DFT results

AgNb(PO4)2 (C2/m, monoclinic) was studied in r²SCAN, where its zz component of the P electric-field-gradient tensor in its principal axis system equals -4.66 ×10²¹ V/m² and its asymmetry parameter of the electric field gradient at P equals 0.33. scandium copper carbide (Sc8CuC4) (I4/m, tetragonal) was studied in r²SCAN, where its zz component of the Cu electric-field-gradient tensor in its principal axis system equals 0.94 ×10²¹ V/m², its asymmetry parameter of the electric field gradient at Cu equals 0.00, its magnitude of the Cu quadrupole coupling constant equals 4.98 MHz, its highest Cu NQR frequency equals 2.49 MHz, its zz component of the C electric-field-gradient tensor in its principal axis system equals 0.80 ×10²¹ V/m² and its asymmetry parameter of the electric field gradient at C equals 0.30. Within r²SCAN, NbV3Mo2 intermetallic (P4/mmm, tetragonal) is found to have a zz component of the Nb electric-field-gradient tensor in its principal axis system of -3.24 ×10²¹ V/m², an asymmetry parameter of the electric field gradient at Nb of 0.00, a magnitude of the Nb quadrupole coupling constant of 25.1 MHz, a highest Nb NQR frequency of 4.18 MHz, a zz component of the Mo electric-field-gradient tensor in its principal axis system of 0.52 ×10²¹ V/m² and an asymmetry parameter of the electric field gradient at Mo of 0.00. Within r²SCAN, Ba2Ag5Al3 (Ibam) is found to have a zz component of the Ba electric-field-gradient tensor in its principal axis system of 2.79 ×10²¹ V/m², an asymmetry parameter of the electric field gradient at Ba of 0.10, a magnitude of the Ba quadrupole coupling constant of 15.9 MHz and a highest Ba NQR frequency of 7.98 MHz.